First-principles data

Cs3Ta(O2)4 (cesium tetraperoxotantalate) (space group I-42m, #121) was studied in r²SCAN (remark: signs depend on the cell's orientation), where its Pockels coefficient (r63) equals 1.56 pm/V and its Pockels coefficient (r41) equals 0.60 pm/V.

junitoite (CaZn2Si2O7·H2O) was studied in r²SCAN (remark: signs depend on the cell's orientation), where its Pockels coefficient (r13) equals -0.70 pm/V, its Pockels coefficient (r42) equals 0.37 pm/V, its Pockels coefficient (r33) equals -0.15 pm/V, its Pockels coefficient (r23) equals -0.06 pm/V and its Pockels coefficient (r51) equals 0.05 pm/V.

Within r²SCAN, Na3Ca3InP4 (space group P63mc, #186) (remark: signs depend on the cell's orientation) is found to have a Pockels coefficient (r13) of 3.47 pm/V, a Pockels coefficient (r51) of 2.48 pm/V and a Pockels coefficient (r33) of -1.21 pm/V.

Within r²SCAN, Ba2SnOF6 (space group Cc, #9) (remark: signs depend on the cell's orientation) is found to have a Pockels coefficient (r13) of -0.40 pm/V, a Pockels coefficient (r42) of 0.28 pm/V, a Pockels coefficient (r53) of 0.25 pm/V and a Pockels coefficient (r11) of -0.05 pm/V.